First-principles data

Task: estimate the r2SCAN+U result for trigonal Ta2Mn2Mg2O9 (space group P-3c1, #165).
Answer: computed electronic band gap of the fully Mg-deintercalated structure 1.64 eV